Computed values

| compound | space group | case | method | remark | result |
|---|---|---|---|---|---|
| CaIrPtSiGe | #25 | (1,1) superlattice | r2SCAN meta-GGA | - | average volume per atom 17.6 Å3/atom |
| Pd₂AuSn₂ | #164 | - | r2SCAN meta-GGA | - | ρλ figure of merit along the worst transport axis 21.2 ×10⁻¹⁶ Ω m² |
| ordered Mg₀.₅Zn₀.₅Se | #166 | ε_biax = -2% in the (0001) plane | r2SCAN meta-GGA | doubtful | κl,avg (300 K) 1.740 W/m-K; κL (⊥ c, 300 K) 1.777 W/m-K; c-axis component of the lattice thermal conductivity tensor at 300 K 1.664 W/m-K; mean κ_lat of the monoisotopic crystal at T = 300 K 1.752 W/m-K |
| MnTaTe₂ | #64 | - | r2SCAN+rVV10 | - | ⟨q_Bader⟩(Mn) 0.39 e; ⟨q_Bader⟩(Ta) 0.92 e; ⟨q_Bader⟩(Te) -0.65 e |